ordered W₀.₅Mo₀.₅Te₂ [P-6m2, hexagonal] was studied in r2SCAN+rVV10, where its shear modulus of elasticity equals 31 GPa and its elastic modulus (E) equals 74 GPa.
LaTiPt₂Al [I-4m2, tetragonal] was studied in r2SCAN meta-GGA, where its shear modulus of elasticity equals 28.2 GPa, its elastic modulus (E) equals 78.9 GPa, its transverse contraction ratio equals 0.40, its calculated density equals 9.99 g/cc, its bulk modulus −V(∂P/∂V) equals 129 GPa and its universal anisotropy factor AU equals 0.13.
MgMn₃Ni₃Rh [R-3m, rhombohedral] was studied in r2SCAN meta-GGA, where its shear modulus of elasticity equals 86 GPa and its elastic modulus (E) equals 217 GPa.
Y₄GeAs₃ [Pm-3m, cubic] was studied in r2SCAN meta-GGA, where its shear modulus of elasticity equals 47.3 GPa, its elastic modulus (E) equals 118 GPa, its transverse contraction ratio equals 0.25, its calculated density equals 5.46 g/cc, its bulk modulus −V(∂P/∂V) equals 78.8 GPa and its universal anisotropy factor AU equals 0.82.
Within r2SCAN meta-GGA, LaPt₅ [P6/mmm, hexagonal] is found to have a shear modulus of elasticity of 76.5 GPa, an elastic modulus (E) of 203 GPa, a transverse contraction ratio of 0.33, a calculated density of 16.5 g/cc, a bulk modulus −V(∂P/∂V) of 194 GPa and a universal anisotropy factor AU of 0.11.
Within r2SCAN meta-GGA, Ca₃PtGa₃Si₂ [P-62m, hexagonal] is found to have a shear modulus of elasticity of 51.9 GPa, an elastic modulus (E) of 127 GPa, a transverse contraction ratio of 0.22, a calculated density of 5.43 g/cc, a bulk modulus −V(∂P/∂V) of 74.7 GPa and a universal anisotropy factor AU of 0.29.
SrAlRuO₆ [P312, trigonal] was studied in r2SCAN meta-GGA, where its shear modulus of elasticity equals 40.2 GPa, its elastic modulus (E) equals 106 GPa, its transverse contraction ratio equals 0.32, its calculated density equals 4.43 g/cc, its bulk modulus −V(∂P/∂V) equals 91.9 GPa and its universal anisotropy factor AU equals 1.9.
Within r2SCAN meta-GGA, LuFe₄B [P6/mmm, hexagonal] is found to have a shear modulus of elasticity of 93 GPa and an elastic modulus (E) of 235 GPa.
Within r2SCAN meta-GGA, CaO [P63/mmc] is found to have a shear modulus of elasticity of 69 GPa and an elastic modulus (E) of 171 GPa. Measurements on CaO (Fm-3m) find a Young's modulus of 200 GPa (ceramic). Measurements on CaO (lime, Fm-3m) find a shear modulus of 76.1 GPa (ultrasonic).
Within r2SCAN meta-GGA, CaAl₇ [Fm-3m, cubic] is found to have a shear modulus of elasticity of 49.6 GPa, an elastic modulus (E) of 121 GPa, a transverse contraction ratio of 0.22, a calculated density of 2.66 g/cc, a bulk modulus −V(∂P/∂V) of 71.6 GPa and a universal anisotropy factor AU of 0.14.
Within r2SCAN meta-GGA, ScCoIr₂B₂ [Cmmm, orthorhombic] is found to have a shear modulus of elasticity of 142 GPa, an elastic modulus (E) of 360 GPa, a transverse contraction ratio of 0.27, a calculated density of 11.9 g/cc, a bulk modulus −V(∂P/∂V) of 263 GPa and a universal anisotropy factor AU of 0.18.
Within r2SCAN+U, NaV₂O₄ [Pmmn, orthorhombic] is found to have a shear modulus of elasticity of 42.5 GPa, an elastic modulus (E) of 109 GPa, a transverse contraction ratio of 0.29, a calculated density of 3.76 g/cc, a bulk modulus −V(∂P/∂V) of 75.3 GPa and a universal anisotropy factor AU of 8.1.